First-principles data

With DFT-HSE06, we obtain for Li4GeIrO6 (space group C2) a highest Ir on-site moment magnitude within atom-centered spheres of 0.50 μB and a highest O on-site moment magnitude within atom-centered spheres of 0.10 μB. With DFT-HSE06, we obtain for monoclinic ordered AgAlTe<sub>1.5</sub>S<sub>0.5</sub>(110) (space group C2) (top layer S, then Al, from the bulk band edges) an E<sub>vac</sub> − E<sub>VBM</sub> of 5.89 eV. Calculations on hexagonal Zr<sub>4</sub>BiSbAs<sub>2</sub> (space group P-6m2) with DFT-r2SCAN yield an electronic density of states at the Fermi level N(E<sub>F</sub>) of 0.28 per eV per atom. With DFT-r2SCAN, we obtain for Ti3Ge (space group Pm-3m) a Ti-3d N(E<sub>F</sub>) per eV per Ti atom of 0.91, a Ge-4s N(E<sub>F</sub>) per eV per Ge atom of 0.012 and a Ge-4p N(E<sub>F</sub>) per eV per Ge atom of 0.27. Calculations on SrMgTe2 (space group R-3m) with MGGAC yield a calculated minimum direct band gap of 3.540 eV. Calculations on SnSe2 on WTeSe with r2SCAN+rVV10 yield an E<sub>bind</sub> of 15.27 meV/Å², an interlayer spacing of 3.485 Å and an interfacial dipole step ΔV of 0.099 eV. Calculations on Aurivillius-phase strontium bismuth tantalate (space group Cmc2<sub>1</sub>) with DFT-r2SCAN yield a stiffness matrix element C<sub>11</sub> of 125 GPa, a stiffness matrix element C<sub>12</sub> of 48.4 GPa, a stiffness matrix element C<sub>13</sub> of 26.1 GPa, a stiffness matrix element C<sub>22</sub> of 238 GPa, a stiffness matrix element C<sub>23</sub> of 58.6 GPa and a stiffness matrix element C<sub>33</sub> of 210 GPa. Calculations on trigonal ZnMnS<sub>2</sub> (space group P3m1) with DFT-r2SCAN yield a bulk modulus B of 68 GPa. With DFT-r2SCAN, we obtain for orthorhombic HfAlB<sub>4</sub> (space group Immm) a 450 nm reflectance of 47 %, a 550 nm reflectance of 49 %, a 633 nm reflectance of 49 % and a 650 nm reflectance of 49 %. Calculations on tetragonal Y<sub>6</sub>In<sub>3</sub>O<sub>2</sub>(101) (space group I4/mmm) (4.6 Å thick) with r2SCAN+rVV10 yield a density of states within about 0.2 eV of the Fermi energy of 0.526 states/eV per atom. Calculations on hexagonal SmCdGa (space group P-62m) with r2SCAN with spin–orbit coupling (remark: The undoped crystal's own electrons and holes change the coefficient by 10 μV/K or more up to 10²⁰ per cm³ at 300 K, up to 10²¹ at 600 K and up to 10²¹ at 900 K, and the second set's often at heavier doping and lower temperature too. Those values, of which some even have their sign reversed, hang on the overlap, and on giving electrons and holes the same relaxation time. r2SCAN can close a real gap. In the DFT code and without spin-orbit coupling, HSE06 gives these bands no gap) yield an undoped Seebeck coefficient α at room temperature (scattering rate ∝ DOS) of 0 μV K⁻¹, an undoped Seebeck coefficient α at 600 K (scattering rate ∝ DOS) of -2 μV K⁻¹ and an undoped Seebeck coefficient α at 900 K (scattering rate ∝ DOS) of -3 μV K⁻¹. With DFT-r2SCAN, we obtain for tetragonal La<sub>2</sub>NiPt<sub>4</sub>Sb<sub>3</sub> (space group P-4m2) an average QTAIM atomic volume of La of 22.3 Å^3, an average QTAIM atomic volume of Ni of 14.3 Å^3, an average QTAIM atomic volume of Pt of 23.8 Å^3 and an average QTAIM atomic volume of Sb of 20.7 Å^3. With r2SCAN+rVV10 with HSE06 band edges, we obtain for La on Hg's site in cinnabar-type HgSe (space group P3221) (in the growth that favours it most) (remark: further charges may be stable) an E<sub>form</sub> (E<sub>F</sub> at midgap) of 0.91 eV. With PET-MAD-S 1.6 (machine-learned potential), we obtain for orthorhombic ordered RbCl<sub>0.2</sub>I<sub>0.8</sub> (space group Immm) (remark: without LO-TO splitting) a highest Γ-point phonon frequency of 113 1/cm. Calculations on YIn2N3 (space group Cmc21) with DFT-r2SCAN yield a net magnetization of 0.00 μB/atom. With DFT-r2SCAN, we obtain for cubic HfZrCoIr (space group F-43m) a mean Bader charge on hafnium atoms of 1.59 e, a mean Bader charge on zirconium atoms of 1.60 e, a mean Bader charge on cobalt atoms of -0.75 e and a mean Bader charge on iridium atoms of -2.44 e. With PBEsol+U, we obtain for BaMnSbF (space group P4/nmm) a total (electronic + ionic) dielectric constant of 14.8. Calculations on tetragonal ZrSiSb (space group P4/nmm) with DFT-r2SCAN yield a Zr-4d N(E<sub>F</sub>) per eV per Zr atom of 0.57, a Si-3p N(E<sub>F</sub>) per eV per Si atom of 0.13, a Sb-5s N(E<sub>F</sub>) per eV per Sb atom of 0.011 and a Sb-5p N(E<sub>F</sub>) per eV per Sb atom of 0.23. With DFT-HSE06, we obtain for monoclinic RbAgInBr<sub>6</sub> (space group C2) a highest Ag on-site moment magnitude within atom-centered spheres of 0.33 μB and a highest Br on-site moment magnitude within atom-centered spheres of 0.14 μB. Calculations on Ti2Ni2Sn (space group P42/mnm) with DFT-r2SCAN yield a percentage change in lattice constant a for a volume change of 1% of 0.32 and a linear strain along c (%) per 1% increase in volume of 0.36. Calculations on ThCr4Al8 (space group I4/mmm) with DFT-r2SCAN yield a maximum spin moment within an atomic sphere of 2.89 μB and a stabilization energy of the best altermagnetic state over the best competing magnetic state of -145 meV per magnetic atom. Calculations on a film of LuPd(110) on SrSnO<sub>3</sub>(001) with r2SCAN+rVV10 (remark: this method failed a lab check: work of separation) yield a work of separation of 3.48 J m⁻². Calculations on trigonal NaLiPuBr<sub>6</sub> (space group P-31c) with r2SCAN+rVV10 yield a formation enthalpy of -1.67 eV/atom. Calculations on hexagonal ZrRh<sub>2</sub> (space group P6<sub>3</sub>/mmc) with DFT-r2SCAN yield a mean Bader charge on zirconium atoms of 1.71 e and a mean Bader charge on rhodium atoms of -0.86 e. With DFT-r2SCAN, we obtain for the (100) surface plane of tetragonal tetrapalladium sulfide (Pd<sub>4</sub>S) (space group P-42<sub>1</sub>c) (remark: perhaps lowered by a distortion) a specific surface energy of 1.20 J m⁻². With DFT-r2SCAN, we obtain for Ba5Os3O15Cl (space group P63cm) a max. phonon frequency of 942 1/cm, a maximum longitudinal phonon frequency at the Gamma point of 942 1/cm, a first moment of the normalized phonon density of states of 319 1/cm, a Debye temperature from the first moment of the phonon density of states of 612 K, a widest gap in the phonon density of states of 145 1/cm and a zero-point energy of 59.3 meV/atom. With DFT-PBEsol, we obtain for zinc-blende InP (space group F-43m) (+2.4% uniaxial strain along [110], other dimensions held) a calculated minimum direct band gap of 0.381 eV. Experimentally, unstrained InP (F-43m) has a band gap of 1.34 eV (298 K). Calculations on orthorhombic Ag<sub>2</sub>AlGeTe<sub>4</sub> (space group Pmn2<sub>1</sub>) with r2SCAN+rVV10 yield a minimum Al–Te interatomic distance of 2.60 Å, a minimum Ge–Te interatomic distance of 2.69 Å and a minimum Ag–Te interatomic distance of 2.74 Å. Calculations on MgIr3 (space group Imm2) with DFT-r2SCAN yield a zz component of the Mg electric-field-gradient tensor in its principal axis system of 1.75 ×10²¹ V/m², an EFG asymmetry parameter η at the Mg site of 0.30, an absolute value of the nuclear quadrupole coupling constant of magnesium of 8.43 MHz and a Mg NQR frequency ν<sub>NQR</sub> (highest line) of 2.48 MHz. Calculations on NbO(PO4) (space group Cc) with r2SCAN, of the electrons alone, at long wavelengths yield a birefringence δ of 0.162 and an index of refraction of 1.919. Calculations on monoclinic La<sub>2</sub>NiGe<sub>2</sub> (space group C2/m) with DFT-r2SCAN yield a CIELAB lightness L* of 72, an a* value of 0.00, a CIE b* of 2 and a C* of 2. With DFT-r2SCAN, we obtain for monoclinic LaZn<sub>11</sub>Al (space group C2/m) an unscreened intraband plasma energy of 5.53 eV, a lowest bare plasma energy over all polarisations of 4.92 eV, a lowest plasmon excitation energy of 12.43 eV, a negative of the ratio of the real to the imaginary part of the permittivity at 633 nm of 0.33, an absorptance averaged over the solar spectrum in the opaque limit of 30 % and a T<sub>lum</sub> (film thickness 10 nm) of 9 %.